DFT results

r²SCAN gives TiPt2Cu in #139 a unit cell volume of 113.8 Å³ and a number of formula units Z of 2.
MACE-MPA-0+D3(BJ) (machine-learned potential) gives SeI2 in #136 a unit cell volume (6 atoms) of 243.8 Å³ and a volume per atom of 40.63 Å³.
optB88-vdW predicts that La2Ni2Zn in #12 has a unit cell volume of 206.6 Å³ and a number of formula units Z of 2.
r²SCAN gives Pd6InBi11 in #8 a unit cell volume of 915.8 Å³ and a number of atoms in the cell of 36.
Buckingham (force field) predicts that TiO2 in #62 (remark: doubtful: it relaxed to a cell whose proportions differ from the given one's by over 8%) has a unit cell volume of 206.5 Å³ and a number of formula units Z of 4.
GGA-PBEsol predicts that LaIn2NC2 in #164 has a unit cell volume of 89.22 Å³ and a number of atoms in the cell of 6.
GGA-PBEsol gives Ca2CuO2Cl2 in #139 a unit cell volume (Z = 2) of 218.7 Å³.
r²SCAN+rVV10 predicts that PbGaBrCl2 in P21/m has a unit cell volume of 324.6 Å³ and a number of atoms in the cell of 10.
HSE gives SiSe2 in #182 a unit cell volume (12 atoms) of 405.0 Å³ and a volume per atom of 33.75 Å³.
PET-OMat-S (machine-learned potential) gives ZrSnTe in P4/nmm a unit cell volume (6 atoms) of 148.2 Å³.
r²SCAN predicts that MnFe3 in #123 has a unit cell volume of 48.64 Å³, a number of atoms in the cell of 4 and a volume per atom of 12.16 Å³.
r²SCAN gives La2Rh3Ga in #166 a unit cell volume (hexagonal axes, Z = 3) of 343.3 Å³.
r²SCAN+rVV10 predicts that IrMoO5 in #14 has a unit cell volume (Z = 4) of 333.5 Å³.
HSE predicts that LiIrS2 in R-3m has a unit cell volume (hexagonal axes) of 192.1 Å³ and a number of formula units Z of 3.
rev-vdW-DF2 predicts that As4Te5 in #11 has a unit cell volume (Z = 2) of 575.9 Å³.
r²SCAN gives 36H-SiC in #156 a unit cell volume of 743.8 Å³ and a number of formula units Z of 36.
HSE predicts that wolframite-type InVO4 has a unit cell volume of 131.2 Å³ and a number of atoms in the cell of 12.
r²SCAN predicts that Li2Si2O3Se2 in P2 has a unit cell volume (18 atoms) of 337.0 Å³ and a volume per atom of 18.72 Å³.
MACE-MPA-0 (machine-learned potential) gives AuBr in #225 a unit cell volume of 198.3 Å³ and a number of atoms in the cell of 8.
r²SCAN gives Hf2Ni in #227 a unit cell volume of 1749 Å³ and a number of atoms in the cell of 96.
GGA-PBE predicts that Cs4AuSb in I41/amd has a unit cell volume of 1443 Å³, a number of formula units Z of 4 and a volume per atom of 60.12 Å³.
PET-OMat-S (machine-learned potential) predicts that Co3CuNi in Cm has a unit cell volume of 110.1 Å³, a number of atoms in the cell of 10 and a volume per atom of 11.01 Å³.
MACE-MPA-0 (machine-learned potential) gives Sn3In2Se6 in #162 a unit cell volume (Z = 1) of 313.1 Å³.
Stillinger-Weber (force field) gives ordered Cd0.6Hg0.4S0.2Te0.8 in #44 a unit cell volume of 637.9 Å³, a number of atoms in the cell of 20 and a volume per atom of 31.90 Å³.